Computed values

Within r²SCAN, triclinic Sc₂InAuO₆ (space group P1̄) (remark: doubtful) is found to have a directionally averaged hole effective mass (harmonic mean) of 3.418 m_0.
rhombohedral Mn₃WO₆ (space group R3̄) (-0.5% [112̄0] uniaxial strain) was studied in rSCAN (remark: not the ground state), where its net magnetic moment μ equals 1.5 μ_B/atom.
Zn2P2S6 (space group C2/m) was studied in PBE0, where its ΔH_f equals -0.5 eV/atom.
Within LDA, triclinic Cd₄MgZnS₆ (space group P1) (remark: doubtful: it includes the strain energy of another functional's geometry) is found to have a mixing enthalpy with respect to Cc Cd₂MgS₃ and Cc Cd₂ZnS₃ of 2.617 meV per atom.